Within r2SCAN meta-GGA, SiSn2 in P3m1 is found to have a cell volume V of 178.8 Å³ and a number of formula units Z of 2.

CrFeCo4 in P-1 was studied in GGA-PBEsol (remark: doubtful), where its unit cell volume equals 122.2 Å³, its number of formula units Z equals 2 and its volume per atom equals 10.19 Å³.

AlAs6B5 in Amm2 was studied in DFT-LDA, where its volume of the conventional unit cell (Z = 2) equals 448.1 Å³ and its volume per atom equals 18.67 Å³.

Within MACE-MPA-0 (machine-learned potential), SnGe in Cm is found to have a unit cell volume of 347.7 Å³, a number of formula units Z of 6 and a volume per atom of 28.98 Å³.

F4GePt in Pmn2_1 was studied in r2SCAN meta-GGA, where its volume of the unit cell (Z = 2) equals 178.2 Å³.

AgCuGa2W4 in Pm was studied in HSE06 hybrid DFT, where its unit cell volume equals 124.6 Å³ and its number of formula units Z equals 1.

Within SevenNet-0 (machine-learned potential), O8Si2SnTi in Pm is found to have a cell volume V of 117.5 Å³ and a number of formula units Z of 1.

As4GeSnZn2 in I-4 was studied in HSEsol, where its volume of the conventional unit cell equals 373.8 Å³, its number of formula units Z equals 2 and its volume per atom equals 23.36 Å³.